First-principles data

pentanickel tetraphosphide (Ni5P4) [P3m1]
functional: DFT-r2SCAN
first-step mass gain due to S uptake: 41.0 %